Task: estimate the r2SCAN+rVV10 result for tetragonal YCuTe2 (I-42d).
Answer: magnetic moment per formula unit 0.00 μB

Q: What does HSE give for cubic Mn3Pt (Pm-3m)?
A: The net magnetic moment is 13.28 μB per formula unit.

Task: estimate the vdW-DF-cx result for trigonal Rb5AgRh4I18 (P3m1).
Answer: total spin moment per formula unit 0.00 μB

Q: What does r²SCAN give for rhombohedral Co12Rh13H7 (R-3m)?
A: The magnetic moment is 32.24 μB/formula unit.

Task: estimate the PBEsol+SOC result for monoclinic Ru2CoNi2 (C2/m) (remark: another spin order may be lower).
Answer: magnetic moment 2.67 μB per formula unit

Task: estimate the TM result for cubic Mn5Ge3 (Im-3m) (remark: another spin order may be lower).
Answer: net moment per formula unit 5.05 μB

Q: What does r²SCAN give for tetragonal MnCo8 (I4/mmm)?
A: The total magnetic moment is 17.95 μB per formula unit.

Task: estimate the r2SCAN+U result for monoclinic Ag2CuCoF6 (P21/c).
Answer: net moment per formula unit 2.0 μB

Q: What does r2SCAN+D4 give for monoclinic Hf2Te13 (C2/m)?
A: The net magnetic moment is 0.00 μB per formula unit.

Q: What does r²SCAN give for Li2CaMgAl2N4 (P21/c)?
A: The total spin moment is 0.00 μB/formula unit.

Q: What does r²SCAN give for BaCu5Sb3 (Cmcm)?
A: The net magnetic moment is 0.00 μB per formula unit.

Task: estimate the SCAN+rVV10 result for triclinic MnSnF6 (P-1) (remark: not the ground state).
Answer: total spin moment per formula unit 5.00 μB